Calculated properties

Task: estimate the DFT (r2SCAN) result for Ba3MoO9Sc2 (P-3m1).
Answer: ω_LO,max 775 1/cm